cubic ReO₃ (space group Pm3̄m, no. 221) by r²SCAN -> unit cell volume (4 atoms) 52.55 Å³
hexagonal intermetallic TaVCo₆ (space group P6̄m2, no. 187) by PBEsol -> unit cell volume (Z = 1) 88.77 Å³
monoclinic intermetallic Sr₂Ni₆Sn (space group C2/m, no. 12) by SevenNet-l3i5 (machine-learned potential) -> unit cell volume (Z = 2) 305.2 Å³
rhombohedral GaAsO₃ (space group R3m, no. 160) by PET-MAD-S 1.6 (machine-learned potential) -> unit cell volume (hexagonal axes, 15 atoms) 187.0 Å³
cubic intermetallic MgRuPdIn (space group F4̄3m, no. 216) by HSE06 -> unit cell volume (Z = 4) 254.3 Å³
cubic Laves phase ZrV₂ by MACE-MPA-0 (machine-learned potential) -> unit cell volume (Z = 8) 398.0 Å³
LuCuGa (space group P63/mmc) by r2SCAN+SOC -> unit cell volume (Z = 2) 107.0 Å³
monoclinic MnCrP₈ (manganese chromium phosphide) (space group C2, no. 5) by PET-OMat-S (machine-learned potential) -> unit cell volume (20 atoms) 291.6 Å³, volume per atom 14.58 Å³
tetragonal intermetallic LaCoAl₅ (space group P4/mmm, no. 123) by r2SCAN-L -> unit cell volume 128.2 Å³, number of formula units Z 1
Sb4SeTe5 (space group C2/m) by PET-OMAD-S (machine-learned potential) -> unit cell volume 610.3 Å³, number of formula units Z 2
tetragonal BiF₅ (bismuth fluoride) (space group I4/m, no. 87) by r²SCAN -> unit cell volume (12 atoms) 179.6 Å³
monoclinic La₄FeCuCo₂Ge₈ (space group Cm, no. 8) by HSE06 -> unit cell volume 618.8 Å³, number of atoms in the cell 32
orthorhombic intermetallic HfCuAl (space group Immm, no. 71) by r²SCAN -> unit cell volume 195.7 Å³, number of atoms in the cell 12
cubic intermetallic Co₂MnSn (space group Fm3̄m, no. 225) by RPBE -> unit cell volume 220.6 Å³, number of atoms in the cell 16
monoclinic InGaPSb (space group Cm, no. 8) by r²SCAN -> unit cell volume (16 atoms) 436.7 Å³, volume per atom 27.30 Å³
rhombohedral NaTi₂SbO₆ (space group R3, no. 146) by r²SCAN -> unit cell volume (hexagonal axes, Z = 3) 355.8 Å³
tetragonal intermetallic Ni₃AgIn₈ (space group P422, no. 89) by PBE -> unit cell volume (Z = 1) 241.2 Å³, volume per atom 20.10 Å³
monoclinic K₂SbNbO₆ (space group Pm, no. 6) by r²SCAN -> unit cell volume (10 atoms) 126.7 Å³
arsenopyrite-type RuSbTe by SevenNet-l3i5 (machine-learned potential) -> unit cell volume 271.8 Å³, number of atoms in the cell 12
tetragonal YSc₂Sb₃ (yttrium scandium antimonide) (space group I4/mmm, no. 139) by PET-OMAD-S (machine-learned potential) -> unit cell volume 311.0 Å³, number of formula units Z 2
MgScO(BO3) (space group Cm) by PBE -> unit cell volume 292.6 Å³, number of formula units Z 4
hexagonal PbP (lead phosphide) (space group P6̄m2, no. 187) by r²SCAN -> unit cell volume (Z = 2) 135.3 Å³
monoclinic La₆CN₃F₂ (space group C2/m, no. 12) by r²SCAN -> unit cell volume (24 atoms) 450.2 Å³
trigonal RbNaZn₂P₂ (rubidium sodium zinc phosphide) (space group P3̄m1, no. 164) by SevenNet-0 (machine-learned potential) -> unit cell volume 143.2 Å³, number of formula units Z 1